Calculated properties

## Y2Pt2Au (space group P4/mbm)
r2SCAN results
compression modulus: 114 GPa